{"compound": "B2 IrGa", "method": "optB88-vdW", "cell volume [Å³]": 28.62, "number of atoms in the cell": 2, "volume per atom [Å³]": 14.31}
{"compound": "calcium scandium manganese oxide Ca4Sc2Mn2O11", "space_group": "P4/mmm", "method": "GGA-PBE", "remark": "not the ground state", "cell volume [Å³]": 231.8, "number of atoms in the cell": 19}
{"compound": "potassium beryllium antimonide KBeSb", "space_group": "P63/mmc", "method": "r2SCAN+rVV10", "cell volume [Å³]": 163.4, "number of atoms in the cell": 6}
{"compound": "ferrous hydroxide", "space_group": "P-3m1", "method": "HSE06+D3", "cell volume [Å³]": 40.70, "number of atoms in the cell": 5}